Calculated properties

orthorhombic Sc2Se2Te [Immm, #71] (at 2 gigapascals) was studied in PBEsol on HSE06 bands + spin-orbit coupling, where its electron mobility at 300 K (mean over directions) equals 63.67 cm²/(V s) and its hole mobility at 300 K (mean over directions) equals 253.6 cm²/(V s).

hexagonal CsZnAs [P-6m2, #187] was studied in PBEsol on HSE06 bands + spin-orbit coupling, where its electron mobility at 300 K (mean over directions) equals 861.9 cm²/(V s), its electron mobility at 300 K (in the basal plane) equals 1092 cm²/(V s), its electron mobility at 300 K (along c) equals 402.2 cm²/(V s), its hole mobility at 300 K (mean over directions) equals 114.2 cm²/(V s), its hole mobility at 300 K (in the basal plane) equals 167.6 cm²/(V s) and its hole mobility at 300 K (along c) equals 7.216 cm²/(V s).

Within PBEsol on HSE06 bands + spin-orbit coupling, BeZnS2 [P-4m2] (-3% biaxial strain in the (001) plane) is found to have an electron mobility at 300 K (mean over directions) of 163.3 cm²/(V s), an electron mobility at 300 K (in the strained plane, on average) of 131.1 cm²/(V s), an electron mobility at 300 K (normal to the strained plane) of 227.6 cm²/(V s), a hole mobility at 300 K (mean over directions) of 87.18 cm²/(V s), a hole mobility at 300 K (in the strained plane, on average) of 85.43 cm²/(V s) and a hole mobility at 300 K (normal to the strained plane) of 90.69 cm²/(V s).